strontium pentafluoroaluminate (P2₁/c, No. 14), Sm_Sr defect, 4e (0.18, 0.22, 0.36) by r²SCAN with HSE06 band edges -> unpaired electrons outside 4f shells (charge +1) 0.00, unpaired electrons outside 4f shells (charge 0) 1
BaTb₂S₄ (Pnma, No. 62), Zr_Tb defect, Wyckoff site 4c, atomic coordinates 0.08, 0.25, 0.9 by r²SCAN+rVV10 with HSE06 band edges (remark: further charges may be stable) -> unpaired electrons outside 4f shells (charge +1) 0.00, unpaired electrons outside 4f shells (charge 0) 1